First-principles data

* ZnCdSeTe (Cm): PET-MAD-S 1.6 (machine-learned potential) cell volume V 687.3 Å³, number of formula units Z 6
* PbCd4S5 (R3m): PBEsol cell volume V (hexagonal axes, 30 atoms) 794.2 Å³